Simulation summary

compound, symmetry, system, theory, remark, result
BaRh2Sn2, Fddd, -, r²SCAN, -, 450 nm reflectance 41 %; 550 nm reflectance 41 %; 633 nm reflectance 43 %; 650 nm reflectance 44 %
C19H14Cl2N2O, No. 2, -, r2SCAN+rVV10, -, distance to the convex hull 275 meV atom⁻¹; atomization energy per atom 5.18 eV atom⁻¹; calculated density 1.55 g/cm³
AuCr4GaS8, F-43m, "neutral S vacancy (next to 1 Au and 3 Cr), 28-atom cell", GGA-PBEsol, not the ground state, density of states within about 0.4 eV of the Fermi energy 0.291 states/eV per atom; DOS spin polarization near EF -21.45 %; total magnetic moment per cell 24.09 Bohr magnetons; maximum site-projected spin moment 2.852 Bohr magnetons
GaB2P3, P3m1, -, HSE, -, computed band gap Eg 0.8 eV
AlB2-type vanadium diboride, No. 191, -, r²SCAN, -, mean vibrational wavenumber of the V sublattice 283 cm^-1; mean vibrational wavenumber of the B sublattice 672 cm^-1
(1 1 0) CuNbO3 surface, No. 12, "top layer O, then O and NbO, from the bulk band edges", r²SCAN, -, surface electron affinity (EA) 5.1 eV
K2CrO3, C2/c, -, r2SCAN+U, -, spontaneous magnetization 0.25 T
Be2O(CN2), No. 115, -, r²SCAN, -, net spin moment 0.0 μ_B/atom
Pt3B2, R-3c, "(10-10) surface, 5.1 Å film", MGGAC, -, WF 4.8 eV
ScWRh6, No. 123, -, r²SCAN, -, "bare plasma frequency ωpl 5.37 eV; vF,rms 5.29 ×10⁵ m/s; resistivity–mean free path product (ρλ) 9.70 ×10⁻¹⁶ Ω m²; smallest intraband plasma frequency 5.11 eV; plasma frequency along the direction where it is highest 5.50 eV; best-axis ρλ 9.37 ×10⁻¹⁶ Ω m²"
cubic SiC2N4(111)/rhombohedral Al2O3(0001), -, -, r2SCAN+rVV10, -, d_min (film–substrate) 1.64 Å
CaCu5-type ThIr5(10-10)/tetragonal CuAl2(101), -, -, r2SCAN+rVV10, -, work of separation per unit area 4.45 J/m^2; d_min (film–substrate) 2.35 Å; ΔΦ (ThIr5 relative to CuAl2) 0.901 eV
Sr5Au4Sn, P4/mmm, -, r²SCAN, -, Sr-4d N(EF) per eV per Sr atom 0.71; Au-5d N(EF) per eV per Au atom 0.043; Sn-5s N(EF) per eV per Sn atom 0.038; Sn-5p N(EF) per eV per Sn atom 0.48
delafossite CuGaO2, R-3m, electrons, HSE06 + spin-orbit coupling, -, S at carrier concentration 1e+18 cm⁻³ and T = 600 K -488 uV/K; S at carrier concentration 1e+19 cm⁻³ and T = 600 K -293 uV/K; S at carrier concentration 1e+20 cm⁻³ and T = 600 K -120 uV/K
ZnSnF6, R-3, "interstitial F, in the growth that favours it most", r2SCAN with HSE06 band edges, -, formation energy ΔEf with the Fermi level at the center of the bandgap 1.54 eV
FeInAsO, P4/nmm, -, r²SCAN, -, net spin moment 0.0 μ_B/atom
(21-30) Sr3CrSe5 surface, No. 193, -, r²SCAN, -, WF 2.9 eV
Ba3Ce2O5Cl2, No. 139, -, r2SCAN+U, -, net spin moment 0.0 μ_B/atom
CsPO2S, No. 2, 300 K, r2SCAN+rVV10, -, third-order anharmonic force in classically sampled thermal configurations as a percent of the harmonic force 15
Li2Ca6Mg3ZrS12, No. 5, -, DD-RSH-CAM with spin-orbit coupling, -, computed minimum direct energy gap less the fundamental gap with the dielectric-dependent range-separated hybrid DD-RSH-CAM 0.25 eV
MgCo4(TeO3)4Cl2, C2/c, -, r2SCAN+U+rVV10, -, max. atomic moment 2.58 Bohr magnetons; spontaneous magnetization 0.00 T; ferromagnetic stabilization energy relative to the lowest competing magnetic order -5 meV per magnetic atom
CrRh8Pt2, No. 12, -, r²SCAN, -, formation energy -0.1 eV atom⁻¹
BaNdGaO4, No. 19, -, r²SCAN, -, static dielectric constant ε0 18
SrZn2(AsO4)2, No. 14, "N_{O}, on the 4e position, fractional coordinates 0.28, 0.63, 0.0", HSE, -, (+/0) donor level above the valence band 1.16 eV; (+/0) donor level below the conduction band 3.91 eV; (0/-) acceptor level above the valence band 2.92 eV; (0/-) acceptor level below the conduction band 2.16 eV